Calculated properties

HSE06 predicts that PtNi₃Rh₄Ge₄ (space group P4̄3m, no. 215) (under an applied pressure of 3 GPa) has a calculated electronic band gap of 0.00 eV. HSE06 predicts that Fe4Pt3Mn (space group Pmmm) (remark: doubtful: the cell isn't fully relaxed) has a calculated electronic band gap of 0.00 eV.